zinc-blende AlP in F-43m
functional: PBE+D3(BJ)
unit cell volume: 163.6 Å³
number of atoms in the cell: 8

ordered Ge$_{0.5}$Sn$_{0.25}$Si$_{0.25}$N in I$\bar{4}$, tetragonal
functional: DFT-PBEsol
unit cell volume: 219.7 Å³
number of atoms in the cell: 16

CaCu$_4$As$_2$ in P4$_2$/mnm, tetragonal
functional: DFT-r2SCAN
unit cell volume (Z = 2): 217.2 Å³

ordered CuAlTe$_{1.5}$S$_{0.5}$ in C2, monoclinic
functional: DFT-r2SCAN
unit cell volume: 397.8 Å³
number of atoms in the cell: 16
volume per atom: 24.86 Å³

NaAlBiH in P63mc
functional: PET-OMat-S (machine-learned potential)
unit cell volume (Z = 2): 195.1 Å³

Zr4GaC2S in P-6m2
functional: DFT-HSE06
unit cell volume: 128.9 Å³
number of formula units Z: 1

Y5Fe2Se2 in Cmcm
functional: DFT-r2SCAN
unit cell volume (36 atoms): 842.4 Å³
volume per atom: 23.40 Å³

meyerhofferite (CaB$_3$O$_3$(OH)$_5$·H$_2$O)
functional: r2SCAN+rVV10
unit cell volume (Z = 2): 334.4 Å³

B2 ScCd
functional: DFT-PBE
unit cell volume: 44.17 Å³
number of formula units Z: 1
volume per atom: 22.08 Å³

CoAg$_3$ in Cmmm, orthorhombic
functional: EAM (force field)
unit cell volume: 127.9 Å³
number of atoms in the cell: 8

bcc Li
functional: r2SCAN+D4
unit cell volume (2 atoms): 41.88 Å³

Y$_3$Al$_5$O$_{12}$ garnet
functional: r2SCAN, at 300 K with vibrations
unit cell volume (160 atoms): 1752 Å³